r²SCAN predicts that Al4 Ca3 Pt4 in I-43m, #217 has a bulk modulus of 88 GPa.
r²SCAN shifted to the HSE06 gap gives I1 Ir1 O6 Tl1 in P312, #149 a refractive index at 589 nm (across c) of 2.25 and a refractive index at 589 nm (along c) of 2.15.
r²SCAN predicts that Ni2 Pt1 Sn1 in P4/mmm, #123 (remark: metallic, and in good metals electrons carry most of the heat) has a bulk over shear modulus of 2.36, a longitudinal sound speed of 4.90 km/s, a transverse sound speed of 2.55 km/s, a mean sound speed of 2.85 km/s, a Debye temperature of 354 K and a minimum lattice thermal conductivity of 0.96 W/(m K).
r²SCAN+rVV10 gives Br2 I1 Rb1 Zn1 in P2_1/m, #11 an electron mass (at 17° from the normal to the bc plane) of 0.36 m_e, an electron mass (at 17° from c) of 0.39 m_e and an electron mass (along b) of 0.47 m_e.
r²SCAN+rVV10 predicts that P4/mmm MnPt(110) on P63mc CdS(10-10) has a shortest distance across of 2.36 Å and an interface dipole of -0.35 eV.
r²SCAN gives Nb6 Rh1 W1 in I4/mmm, #139 a resistivity times mean free path along worst axis of 16.3 ×10⁻¹⁶ Ω m².
r²SCAN gives Al3 Ru4 Si1 in R-3m, #166 a reflectance (450 nm) of 37 %, a reflectance (550 nm) of 24 %, a reflectance (633 nm) of 28 % and a reflectance (650 nm) of 38 %.
LDA predicts that Hg4SeTe3 in P-4m2 has a lowest optical phonon at the zone centre (negative if imaginary) of 16.38 cm⁻¹.
r²SCAN+rVV10 predicts that cadmium sulfide in R3m, #160 has an electron density of states mass of 0.16 m_e, an effective density of conduction states at 300 K of 1.6e+18 per cm³, a distance to the next conduction band of 0.80 eV, a hole mass of 1.2 m_e, a hole density of states mass of 2.1 m_e and an effective density of valence states at 300 K of 7.4e+19 per cm³. Measurements on CdS (P63mc) find a hole mass of 0.8 m_e (density-of-states).
r²SCAN predicts that Zr4C2SbP in P-6m2 has a computed band gap of 0.00 eV.
r²SCAN+rVV10 gives a (110) slab of Bi1 La3 Se3 in Pm-3m, #221 a surface ionization energy of 4.18 eV.
r²SCAN gives GaPO3Se in P1 (remark: signs depend on the cell's orientation) a piezoelectric stress coefficient (e21) of 0.21 C/m², a piezoelectric stress coefficient (e22) of 0.00 C/m², a piezoelectric stress coefficient (e23) of -0.09 C/m², a piezoelectric stress coefficient (e24) of 0.10 C/m², a piezoelectric stress coefficient (e25) of 0.07 C/m² and a piezoelectric stress coefficient (e26) of -0.22 C/m².
r²SCAN+rVV10 predicts that Pmc21 InGaN2(100) [wurtzite (11-20)] on F-43m ZnSe(100) has a work of separation of 1.54 J/m², a shortest distance across of 1.92 Å and an interface dipole of -0.07 eV.
HSE06 gives the C_N defect in hexagonal boron nitride an emission width at 300 K (electron capture at charge 0) of 0.62 eV.
r²SCAN+rVV10 predicts that Ag1 Bi2 F1 O3 in P2_1/m, #11 has a gap slope with pressure of -42.6 meV/GPa, a computed gap slope with log volume of 2.52 eV, a computed least direct gap slope with log volume of 2.47 eV and a hydrostatic bulk modulus of 59.3 GPa.
r²SCAN+rVV10 gives the LaPb3(100)/Cu(100) interface a work of separation of 2.20 J/m², a shortest distance across of 2.83 Å and a contact potential of -1.25 eV.
r²SCAN predicts that Ba1 F11 Zr2 in Ibam, #72 has a log moment slope with log volume of 0.02 and a hydrostatic bulk modulus of 44.4 GPa.
HSE06 gives Cu3VTe3S in R3m a computed band gap of 1.05 eV.
r²SCAN predicts that Cu4 La1 Pt1 in P-6m2, #187 (remark: metallic, and in good metals electrons carry most of the heat) has an electronic thermal conductivity by Wiedemann Franz at 300 K of 37 W/(m K), a bulk over shear modulus of 3.13, a longitudinal sound speed of 4.22 km/s, a transverse sound speed of 2.00 km/s, a mean sound speed of 2.25 km/s, a Debye temperature of 264 K and a minimum lattice thermal conductivity of 0.71 W/(m K).
r²SCAN+rVV10 predicts that C13H10F3N3O2 in P-1, #2 has a mean Bader charge (C) of 0.38 e, a mean Bader charge (H) of 0.26 e, a mean Bader charge (O) of -1.25 e, a mean Bader charge (N) of -0.99 e and a mean Bader charge (F) of -0.68 e.
r²SCAN predicts that Au5 Zn3 in P4/mmm, #123 (at 5 GPa) has a density of states within about 0.2 eV of the Fermi level of 0.224 states/eV per atom.
r²SCAN predicts that SrRhN4 in Fmmm has a volume of 14.0 Å³/atom.
r²SCAN shifted to the HSE06 gap gives Cr1 Cu1 S4 Ti1 in Cm, #8 a refractive index at long wavelengths of 4.19, an electronic permittivity of 17.6, a refractive index at 589 nm of 3.08, a birefringence at long wavelengths of 0.588, a birefringence at 589 nm of 0.284 and an onset of direct absorption at 1 per μm of 0.61 eV.
r²SCAN with HSE06 band edges gives the Ti_Al defect in titanite-type CaAlSiO4F (in the growth that favours it most) a formation energy with Fermi level at valence band top (charge +1) of -2.91 eV, a formation energy with Fermi level at valence band top (charge -1) of 6.79 eV, a formation energy with Fermi level at valence band top (charge -2) of 13.88 eV and a formation energy with Fermi level at valence band top (charge -3) of 21.07 eV.
r²SCAN predicts that Au1 Pd6 W1 in P4/mmm, #123 has an electrons per atom (filled shells, W 5d) of 4.6, a band centre from the Fermi level (filled shells, W 5d) of -3.65 eV, an electrons per atom (filled shells, Pd 4d) of 9.3, a band centre from the Fermi level (filled shells, Pd 4d) of -3.12 eV, an electrons per atom (filled shells, Au 5d) of 9.7 and a band centre from the Fermi level (filled shells, Au 5d) of -4.04 eV.
r²SCAN+U predicts that Cr1 Fe1 Mg14 O16 in Pmmm, #47 has a largest spin moment within a sphere of 3.43 μB.
r²SCAN+rVV10 gives a (010) slab of NH4Mo6S12·3NH3 in Pc, #7 a surface energy of 0.16 J/m2.
PET-OMat-S (machine-learned potential) gives Co1 Mo1 Si1 in P4/nmm, #129 an elastic Debye temperature of 546.0 K.
r²SCAN with HSE06 band edges predicts that a VSn2/InGaP2(110) stack (remark: this method failed its lab check) has an electron barrier of 0.94 eV and a hole barrier of 0.80 eV.
r²SCAN predicts that a (321) slab of Al4 Lu1 Mn2 in I4/mmm, #139 has a surface energy of 1.55 J/m2.
r²SCAN predicts that In1 O1 Sc3 in Pm-3m, #221 has a shear modulus of 68.2 GPa, a Young's modulus of 168 GPa, a Poisson ratio of 0.23, a density of 5.06 g/cm³, a hydrostatic bulk modulus of 106 GPa and a universal anisotropy index of 0.04.
r²SCAN predicts that O8 Te2 Tl2 U1 in P-1, #2 has a bulk modulus of 20 GPa.